Calculated properties

BaMg3GeN4 in Cm by DFT-r2SCAN → E above hull 17 meV atom⁻¹, atomisation energy per atom 4.16 eV/atom, ρ_calc 4.58 g cm⁻³
RbFeHfS3 in P-1 by DFT-r2SCAN → E above hull 6 meV atom⁻¹, atomisation energy per atom 4.87 eV/atom, ρ_calc 4.92 g cm⁻³, E_form (SOC) -1.425 eV/atom
NaGd2OsO6 in P21/c by DFT-r2SCAN → E above hull 0.0 meV atom⁻¹, atomisation energy per atom 6.04 eV/atom, ρ_calc 8.28 g cm⁻³, E_form (SOC) -2.611 eV/atom
KAlF4 in P21/m by DFT-r2SCAN → E above hull 0.0 meV atom⁻¹, atomisation energy per atom 4.98 eV/atom, ρ_calc 2.89 g cm⁻³
BiMg2GaO6 in R3 by DFT-r2SCAN → E above hull 36 meV atom⁻¹, atomisation energy per atom 4.59 eV/atom, ρ_calc 6.43 g cm⁻³, E_form (SOC) -1.984 eV/atom
NaHgUBr6 in P-31c by r2SCAN+rVV10 → E above hull 115 meV atom⁻¹, atomisation energy per atom 3.15 eV/atom, ρ_calc 4.90 g cm⁻³, E_form (SOC) -1.291 eV/atom
Pr2Cu2O2TeSe in P4mm by DFT-r2SCAN (remark: 4f levels left out) → E above hull 29 meV atom⁻¹, ρ_calc 7.06 g cm⁻³, E_form (SOC) -2.028 eV/atom
tavorite-type NaFe(SO4)F by r2SCAN+U → E above hull 0.0 meV atom⁻¹, ρ_calc 3.36 g cm⁻³